Computed values

compound & space group & case & functional & remark & result \\
\hline
hexagonal Ru$_{2}$Si & P6$_{3}$/mmc & - & DFT-PBEsol & - & DOS near E$_{F}$ (about ±0.2 eV) 1.314 states/eV per atom \\
Cu3AgNb4O12 & P1 & - & hybrid DFT (HSE06) & - & calculated VBM–CBM gap 1.93 eV \\
orthorhombic ZrGeW$_{2}$Si$_{2}$ & Amm2 & - & DFT (r2SCAN) & - & density 10.41 g/cm3; nearest-neighbor distance averaged over all atoms 2.610 Å; a 3.596 Å; unit cell dimension b 4.233 Å; c-axis lattice parameter 12.31 Å; average distance from the Zr site to its 10 nearest neighbors 2.763 Å \\
trigonal CaLaPd$_{2}$P$_{2}$ & P$\bar{3}$m1 & - & DFT (r2SCAN) & metallic, and in good metals electrons carry most of the heat & K/μ 2.21; speed of sound (longitudinal) 4.98 km/s; shear-wave speed c$_{s}$ 2.65 km/s; average sound velocity 2.96 km/s; characteristic Debye temperature Θ 322 K; minimal lattice thermal conductivity (k$_{min}$) 0.76 W/m-K \\
orthorhombic Sc$_{2}$HfIr & Cmcm & - & DFT (r2SCAN) & - & Sc-3d N(E$_{F}$) per eV per Sc atom 0.69; Hf-5d N(E$_{F}$) per eV per Hf atom 0.87; Ir-5d N(E$_{F}$) per eV per Ir atom 0.23 \\
AgTi2(PO4)3 & R-3c & (10-14) surface, ending in O over TiO & DFT (r2SCAN) & - & perpendicular relaxation of the outermost oxygen atoms away from the slab's central plane 0.06 Å \\
tetragonal ZrMn$_{2}$Pd$_{9}$ & P4/mmm & - & DFT (r2SCAN) & - & magnetic moment 0.77 μB per atom \\
tetragonal Ca$_{2}$Pd$_{4}$GaAs$_{3}$ & P$\bar{4}$m2 & - & DFT (r2SCAN) & - & absorption cross section per unit volume of a small sphere in water from 400 to 700 nm 32 μm²/μm³; absorption cross section per unit volume of a small sphere in water from 700 to 1350 nm 6.1 μm²/μm³ \\
orthorhombic ordered TlTe$_{0.5}$S$_{1.5}$ & Pnma & - & r²SCAN+rVV10 & - & stiffness coefficient c$_{11}$ 27.5 GPa; stiffness coefficient c$_{12}$ 20.6 GPa; stiffness coefficient c$_{13}$ 10.0 GPa; stiffness coefficient c$_{22}$ 47.0 GPa; stiffness coefficient c$_{23}$ 20.4 GPa; stiffness coefficient c$_{33}$ 50.0 GPa \\
Pd5InP & P4/mmm & holes & r²SCAN + SOC & The undoped crystal's own electrons and holes change the coefficient by 10 μV/K or more up to 10²¹ per cm³ at 300 K, up to 10²¹ at 600 K and up to 10²¹ at 900 K, and the second set's often at heavier doping and lower temperature too. Those values, of which some even have their sign reversed, hang on the overlap, and on giving electrons and holes the same relaxation time. r2SCAN can close a real gap & maximum power factor per unit relaxation time (PF/τ) at 900 K 0.052 ×10¹⁰ W/(m K² s) \\
EuPt2 & Fd-3m & - & DFT (r2SCAN) & - & phonon frequency ω of the mode with the highest Raman intensity 112 1/cm \\
double perovskite Ba$_{2}$InNbO$_{6}$ & - & - & DD-RSH-CAM with spin-orbit coupling & - & calculated excess of the smallest direct bandgap over the fundamental bandgap at the DD-RSH-CAM level 0.06 eV \\
orthorhombic NaTh$_{2}$P$_{3}$ & Immm & - & r²SCAN+rVV10 & - & formation energy relative to the convex hull 35 meV atom⁻¹; cohesive energy per atom 5.43 eV atom⁻¹; density 6.22 g/cm3; E$_{form}$ (SOC) -1.349 eV atom⁻¹ \\
orthorhombic RhAsS & Pca2$_{1}$ & temperature: 600 K & DFT (r2SCAN) & - & κ$_{L}$ 13 W/m-K; phonon thermal conductivity of the isotopically pure crystal 13 W/m-K; phonon thermal conductivity for a grain size of 100 nm 8.1 W/m-K; phonon thermal diffusivity 5.3 mm²/s; volumetric specific heat at constant volume 2.45 MJ/(m³ K); C$_{v}$-weighted anharmonic phonon linewidth as % of frequency 0.63 \\
UFe4Al8 & I4/mmm & - & DFT (r2SCAN) & - & smallest iron–iron separation d$_{min}$ 2.49 Å; shortest Fe–Al distance 2.53 Å; shortest U–Al distance 3.02 Å \\
rhombohedral BiSbTe$_{3}$ & R3m & 2D sheet, layer count 1 & rev-vdW-DF2 & - & cleavage energy E$_{cl}$ 0.36 J/m^2 \\
Ti3GaC4 & Pm-3m & - & DFT (r2SCAN) & - & spectral width of the hyperbolic region 0.00 eV; CIELAB chroma C*$_{ab}$ 6; L* colour parameter 76; colour coordinate a* -3; b* component in CIE L*a*b* color space -5; smallest principal plasma frequency ħω_p 4.95 eV \\
orthorhombic Y$_{3}$ScPd$_{2}$ & Immm & - & DFT (r2SCAN) & - & real part of the dielectric function at 633 nm -6.3; Im(ε) at 633 nm 14 \\
GdB$_{6}$/Ga$_{2}$AsP(110) & - & - & r²SCAN with HSE06 band edges & this method failed its lab check; 4f levels left out & Schottky barrier Φ$_{n}$ 0.76 eV; Schottky barrier Φ$_{p}$ 1.05 eV \\
Mg3Pd12In & P4/mmm & - & DFT (r2SCAN) & - & reflection dip wavelength λ$_{dip}$ 540 nm; dip reflectance 58 % \\
triclinic C$_{26}$H$_{38}$N$_{4}$NiO$_{4}$ & P$\bar{1}$ & - & r²SCAN+rVV10 & - & magnetic moment 0.03 μB per atom \\
La3CuGeSe7 & P63 & - & r²SCAN+rVV10 and r²SCAN & signs depend on the cell's orientation & piezoelectric modulus e$_{14}$ 0.03 C/m²; piezoelectric modulus e$_{15}$ 0.21 C/m²; piezoelectric modulus e$_{31}$ 0.44 C/m²; piezoelectric modulus e$_{33}$ -0.61 C/m² \\
Mn3O4F2 & C2/m & - & r²SCAN+U & - & electron effective mass along the b axis 0.67 m₀; electron effective mass m$_{e}$* along the a direction 1.5 m₀; electron m* (∥ c) 11 m₀ \\
tetragonal ZnAt$_{2}$ & P4$_{2}$/nmc & - & hybrid DFT (HSE06) & - & calculated E$_{g}$ (direct) 2.17 eV; calculated electronic band gap E$_{g}$ with SOC included 1.22 eV; calculated lowest direct bandgap including spin-orbit interaction 1.22 eV \\